Simulation summary

When BaPbC₄N₄S₄ (space group C2) is calculated with r2SCAN meta-GGA, the volume of the conventional unit cell is 571.7 Å³ and the number of formula units Z is 2.
When α-PbF2 (space group Pnma) is calculated with r2SCAN meta-GGA, the volume of the conventional unit cell is 190.5 Å³ and the number of formula units Z is 4.
We ran PET-OMat-S (machine-learned potential) on MgAg₂In (space group Fm3̄m) and found that its volume of the conventional unit cell is 307.9 Å³, its number of atoms in the cell is 16 and its volume per atom is 19.24 Å³.
We ran HSE06 hybrid DFT on B2 CsH and found that its volume of the conventional unit cell is 56.27 Å³ and its number of formula units Z is 1.